[vdW-DF-cx] Na3Li(SO4)2·6H2O in R3c: unit cell volume (hexagonal axes, 192 atoms) = 1885 Å³, volume per atom = 9.820 Å³
[r2SCAN+U] Li₂Co₂(SO₄)₃ in #60: unit cell volume = 917.3 Å³, number of formula units Z = 4, volume per atom = 12.07 Å³
[vdW-DF3-opt2] CsBiSTe in #160: unit cell volume (hexagonal axes) = 419.8 Å³, number of atoms in the cell = 12, volume per atom = 34.98 Å³
[GFN1-xTB (tight binding)] NbTi₃O₈ in #10: unit cell volume = 114.0 Å³, number of formula units Z = 1